Simulation summary

According to r²SCAN, rhombohedral ordered Ga1.5Al0.5O3 [#148] has a fixed-lattice dE_VBM/dT at 300 K of 0.35 meV/K, a zero-point renormalization of the valence band maximum at fixed lattice parameters of 331 meV and a valence band edge shift at 300 K (fixed lattice) of 380 meV. According to r²SCAN, tetragonal CdAg2SiS4 [#121] has a fixed-lattice dE_VBM/dT at 300 K of 0.21 meV/K, a zero-point renormalization of the valence band maximum at fixed lattice parameters of 54 meV and a valence band edge shift at 300 K (fixed lattice) of 98 meV. According to r²SCAN, rutile GeO2 has a temperature coefficient of the conduction band edge at 300 K (fixed lattice) of -0.12 meV/K, a zero-point shift ΔE_CBM excluding lattice expansion of -141 meV and a CB edge energy shift ΔEc at 300 K excluding lattice expansion of -157 meV. At the r²SCAN level, monoclinic SbB3O6 [#5] shows a fixed-lattice dE_VBM/dT at 300 K of 0.63 meV/K, a zero-point renormalization of the valence band maximum at fixed lattice parameters of 329 meV and a valence band edge shift at 300 K (fixed lattice) of 461 meV.